First-principles data

We ran DFT (r2SCAN) on monoclinic CaCSbF in Pm, #6 and found that its net magnetic moment is 0.00 μB/formula unit.

We ran r²SCAN+rVV10 on trigonal Y₂CI₂ in P-3c1, #165 and found that its magnetic moment per formula unit is 0.00 μB.

When tetragonal LuBiO₄ in P4/nbm, #125 is calculated with hybrid DFT (HSE06), the magnetic moment per formula unit is 0.00 μB.

When orthorhombic MnFe₄ in Fmmm, #69 is calculated with AM05 (remark: other calculations of this phase find no net moment), the magnetic moment is 9.27 μB/formula unit.

When hexagonal CaNi₃ZnAl in P-6m2, #187 is calculated with DFT (r2SCAN), the total magnetic moment per formula unit is 0.00 μB.

We ran PBEsol+SOC on orthorhombic LaPrSc₂Pt₄Zn₂ in C222, #21 (remark: another spin order may be lower) and found that its total moment μ_tot is 2.42 μB per formula unit.

We ran PBE+U on GdYFe2O6 in Pmc21 and found that its magnetic moment is 0.00 μB per formula unit.

When Mg4Zr12C3N13 in R-3m is calculated with DFT (r2SCAN), the total magnetic moment per formula unit is 0.00 μB.

We ran DFT (r2SCAN) on tetragonal Rb₃NiO₂ in P4₂/mnm, #136 and found that its total magnetic moment is 1.00 μB/formula unit.

We ran DFT (r2SCAN) on orthorhombic HfFe₂Si₂ in Pbcm, #57 and found that its net magnetic moment is 0.00 μB/formula unit.

When orthorhombic ZrIrAl in Pnma, #62 is calculated with DFT (r2SCAN), the magnetic moment per formula unit is 0.00 μB.

When cubic Li₃Cu₁₂Si₄ in I-43d, #220 is calculated with DFT (r2SCAN), the magnetic moment per formula unit is 0.00 μB.

When orthorhombic LaEuCo₂O₆ in Pmn2₁, #31 is calculated with DFT (r2SCAN), the net magnetic moment is 6.0 μB per formula unit.

We ran DFT (r2SCAN) on tetragonal Th₅SbTe₄ in I4/m, #87 and found that its total spin moment is 0.00 μB/formula unit.

When orthorhombic S₈O in Pca2₁, #29 is calculated with r²SCAN+D4, the net moment per formula unit is 0.00 μB.

When tetragonal La₂ZrTi₄N₈ in I4/mmm, #139 is calculated with DFT (r2SCAN), the net magnetic moment is 0.00 μB per formula unit.

When monoclinic Co₃Cu₃Sn₂ in Pm, #6 is calculated with DFT (r2SCAN) (remark: doubtful: the cell isn't fully relaxed; another spin order may be lower), the total magnetic moment is 3.35 μB/formula unit.

We ran BEEF-vdW on tetragonal Fe₂IrZn in P4/mmm, #123 (remark: other calculations of this phase find no net moment) and found that its magnetic moment is 6.10 μB/formula unit.

When tetragonal MgNd₂Ni₂ in P4/mbm, #127 is calculated with DFT (r2SCAN) (remark: other calculations of this phase find no net moment), the magnetic moment per formula unit is 6.84 μB.

When cubic Pb₂Y₂O₇ in Fd-3m, #227 is calculated with DFT (r2SCAN), the magnetic moment is 0.00 μB/formula unit.

We ran r²SCAN+rVV10 on cubic CaBr₂ in Pa-3, #205 and found that its total magnetic moment is 0.00 μB/formula unit.

When HgBeSe2 in I-42d is calculated with hybrid DFT (HSE06), the total spin moment per formula unit is 0.00 μB.

When LiH5TeO6 in P1 is calculated with DFT (r2SCAN), the total spin moment per formula unit is 0.00 μB.

We ran r²SCAN+rVV10 on rhombohedral Ba₂Sr₂As₂Te in R-3m, #166 and found that its magnetic moment per formula unit is 0.00 μB.

We ran r²SCAN+rVV10 on 3R-CuInO₂ and found that its total magnetic moment is 0.00 μB per formula unit.

When tetragonal ScTiGa₄ in I-4m2, #119 is calculated with DFT (r2SCAN), the total magnetic moment per formula unit is 0.00 μB.

When monoclinic In₂ZrI₆ in P2₁/c, #14 is calculated with r²SCAN+rVV10, the M_tot per f.u. is 0.00 Bohr magnetons.

When tetragonal ZnHfMoO₆ in I4₁/amd, #141 is calculated with DFT (r2SCAN), the total magnetic moment is 0.00 μB/formula unit.

When rhombohedral Y₂Zn₁₅Ga₂ in R-3m, #166 is calculated with DFT (r2SCAN), the magnetic moment is 0.00 μB/formula unit.

When hexagonal Cr₄MoN₃ in P6₃/mmc, #194 is calculated with hybrid DFT (HSE06), the magnetic moment is 0.45 μB per formula unit.

We ran DFT-PBE on monoclinic LaOs₅B₄ in P2/m, #10 and found that its total moment μ_tot is 0.00 μB per formula unit.

When tetragonal Cs₆CoZnCl₁₀ in I-42m, #121 is calculated with SCAN (remark: another spin order may be lower), the total magnetic moment is 3.00 μB/formula unit.